r²SCAN run on Ruddlesden–Popper Ba₃Sn₂O₇, neutral vacant O site finished: change in net magnetic moment per vacancy = 0.00 μ_B